[r2SCAN] La2CaB10O19 (C2, #5): isochoric specific heat capacity (298 K) = 0.585 J g⁻¹ K⁻¹
[r2SCAN with HSE06 band edges] CdCu2GeSe2S2 (Fmm2, #42), Mg_Cu, growth conditions giving the lowest defect formation energy: formation energy (charge +1, Fermi level at VBM) = -0.05 eV, formation energy (charge 0, Fermi level at VBM) = 1.16 eV
[r2SCAN] In2Ga4Sn (Cmmm): DOS at the Fermi level = 0.41 per eV per atom
[r2SCAN+D3(BJ)] Bi2Se3 (P-3m1): calculated min. direct gap = 0.760 eV; vs experiment: Bi2Se3 (rhombohedral, R-3m): band gap = 0.3 eV (single crystal)
[r2SCAN+SOC] Ba5Zn2B4O12F2 (C2/c, #15), conduction electrons: Seebeck coefficient (1e+18 cm⁻³ doping, 900 K) = -566 uV/K, Seebeck coefficient (1e+19 cm⁻³ doping, 900 K) = -369 uV/K, Seebeck coefficient (1e+20 cm⁻³ doping, 900 K) = -180 uV/K
[r2SCAN+rVV10 shifted to the HSE06 gap] GaC5NH5I3 (P-1, #2): RI at 589 nm (vibration direction 45° from b) = 1.87, refractive index for 589 nm light polarised at an angle of 49° to the a-axis = 1.91, refractive index at 589 nm at 38° to the c axis = 2.04
[r2SCAN] ordered Ti2In0.5Al0.5 (C2/m, #12): Ti–Ti nearest-neighbor distance = 2.79 Å, minimum Ti–Al interatomic distance = 2.83 Å, minimum Ti–In interatomic distance = 2.93 Å
[MS2] CuScCa2O6 (Fm-3m, #225) (remark: doubtful: it includes the strain energy of another functional's geometry): enthalpy of formation = -2.07 eV per atom
[r2SCAN] InNi2MnN (P4/mmm, #123): largest local spin moment inside an integration sphere = 2.86 μB
[r2SCAN] IrRu2LaB2 (Cmmm, #65): elastic stiffness C11 = 414 GPa, elastic stiffness C12 = 153 GPa, elastic stiffness C13 = 139 GPa, elastic stiffness C22 = 419 GPa, elastic stiffness C23 = 139 GPa, elastic stiffness C33 = 395 GPa
[an estimate of Ce³⁺'s light (r2SCAN+U ΔSCF and a learned potential's force constants)] Sr2BN2F (Pnma, #62): Ce(III) luminescence Stokes shift (est.) = 0.52 eV, estimated bandwidth of each component of the Ce³⁺ emission doublet at room temperature = 293 meV
[r2SCAN+U] MnCuK2Cl6 (I4/mmm, #139): distance to the convex hull = 20 meV per atom, D_calc = 2.82 g/cm^3